First-principles data

1. Nd2LaNa3Te6 [C2/m]: r2SCAN+rVV10 hole mass (normal to the ab plane) 0.67 m_e, hole mass (along a) 1.0 m_e, hole mass (along b) 1.0 m_e